| crystal | space group | functional | result |
|---|---|---|---|
| In2NP | R3m | vdW-DF-C09 | cell volume (hexagonal axes) 248.8 Å³; number of formula units Z 3 |
| GdB3O6 | C2/c | r²SCAN | cell volume V (Z = 4) 392.0 Å³ |
| TiHfP | #129 | GAM | cell volume 91.22 Å³; number of formula units Z 2 |
| Mg2Au5Ge | Cmmm | r²SCAN | unit-cell volume 279.2 Å³; number of formula units Z 2 |
| Ni₄Cr | #87 | r2SCAN+rVV10 | unit cell volume (10 atoms) 103.9 Å³; volume per atom 10.39 Å³ |
| InAl₃Mg₂O₈ | #8 | PBEsol | unit cell volume 261.3 Å³; number of atoms in the cell 28 |
| CsCl-type cobalt aluminide | - | SevenNet-0 (machine-learned potential) | unit cell volume 23.27 Å³; number of formula units Z 1; volume per atom 11.64 Å³ |
| LuSbO₄ | #141 | PBEsol | conventional cell volume (24 atoms) 338.8 Å³; volume per atom 14.12 Å³ |
| RuTi₃ | #63 | rVV10 | cell volume V 253.8 Å³; number of atoms in the cell 16 |
| 2H-VS2 | P63/mmc | PBE+D3(BJ) | unit cell volume (6 atoms) 99.05 Å³ |
| tetragonal cesium pertechnetate | - | r²SCAN | cell volume 510.5 Å³; number of formula units Z 4 |
| Sb₄As₂S₃Se₆ | #2 | rev-vdW-DF2 | unit cell volume (15 atoms) 375.9 Å³; volume per atom 25.06 Å³ |
| AlWTi | #63 | HSE06 | conventional cell volume (Z = 4) 186.9 Å³ |
| PtOsThSi₂ | #129 | r²SCAN | conventional cell volume 176.2 Å³; number of formula units Z 2 |
| KScTi2O6 | I-42m | SevenNet-0 (machine-learned potential) | conventional cell volume 225.1 Å³; number of formula units Z 2 |
| Th₂AsO₂I | #99 | r²SCAN | unit-cell volume 137.4 Å³; number of atoms in the cell 6; volume per atom 22.90 Å³ |